Computed values

Q: What does r2SCAN meta-GGA give for Ca2MnAlSe5 (space group No. 36)?
A: The mean on-site force constant Φii of Ca is 60 N/m, the mean on-site force constant Φii of Mn is 93 N/m, the mean on-site force constant Φii of Al is 169 N/m and the mean on-site force constant Φii of Se is 95 N/m.

Task: estimate the r2SCAN meta-GGA result for SrGeSeO6 (space group No. 149).
Answer: mean on-site force constant Φii of Sr 109 N/m, mean on-site force constant Φii of Ge 463 N/m, mean on-site force constant Φii of Se 694 N/m and mean on-site force constant Φii of O 265 N/m

Q: What does r2SCAN meta-GGA give for CoZr2S4 (space group No. 8)?
A: The mean on-site force constant Φii of Co is 132 N/m, the mean on-site force constant Φii of Zr is 166 N/m and the mean on-site force constant Φii of S is 152 N/m.

Task: estimate the r2SCAN meta-GGA result for potassium biselenite (space group No. 2).
Answer: mean on-site force constant Φii of K 36 N/m, mean on-site force constant Φii of H 218 N/m, mean on-site force constant Φii of Se 579 N/m and mean on-site force constant Φii of O 267 N/m

Task: estimate the r2SCAN meta-GGA result for actinium oxybromide (space group No. 129).
Answer: mean on-site force constant Φii of Ac 175 N/m, mean on-site force constant Φii of O 124 N/m and mean on-site force constant Φii of Br 49 N/m

Task: estimate the r2SCAN+U result for Ba2HfVO6 (space group No. 139).
Answer: mean on-site force constant Φii of Ba 124 N/m, mean on-site force constant Φii of Hf 341 N/m, mean on-site force constant Φii of V 309 N/m and mean on-site force constant Φii of O 164 N/m

Task: estimate the r2SCAN+rVV10 result for AgAl5Te8 (space group P-42m).
Answer: mean on-site force constant Φii of Ag 56 N/m, mean on-site force constant Φii of Al 131 N/m and mean on-site force constant Φii of Te 111 N/m

Q: What does r2SCAN meta-GGA give for La2GeS5 (space group P21/c)?
A: The mean on-site force constant Φii of La is 106 N/m, the mean on-site force constant Φii of Ge is 264 N/m and the mean on-site force constant Φii of S is 115 N/m.